HSE06 predicts that Te6Tl3TmY2 in C2/m (remark: 4f levels left out) has a calculated energy gap of 1.0 eV.
HSE06 gives uvarovite (Ca3Cr2O12Si3) a calculated energy gap of 5.4 eV.
r2SCAN predicts that Sr3Pd4Ge2 in C2/m has a calculated energy gap of 0.0 eV.
HSE06 predicts that As2In2KORb in Cm has a calculated energy gap of 1.5 eV.
LDA predicts that GaAlAs2 in P2/m (on the lattice of GaAlP2) has a calculated energy gap of 0.0 eV.
rSCAN gives Pt2Se6Ti in C2/m (remark: doubtful: the gap is so narrow that the bands may be crossed or inverted) a calculated energy gap of 0.1 eV.
PBE0 predicts that Hg3S5SeZn3 in P3m1 has a calculated energy gap of 2.0 eV.
r2SCAN gives Cu2RhZn6 in C2/m a calculated energy gap of 0.0 eV.
GW (G0W0@r2SCAN) gives Ga5Sc3N8 in P3m1 a calculated energy gap of 3.4 eV.
HSE06 predicts that AsBr3F6 in P-1 has a calculated energy gap of 3.0 eV.
HSE06 gives Ga2S3 in Imm2 a calculated energy gap of 2.6 eV. Experiment gives Ga2S3 (Cc) a band gap of 3.4 eV.
PBEsol gives the (010) facet of HfPdSi2 in Pmc2_1 (7.0 Å film) a calculated energy gap of 0.0 eV.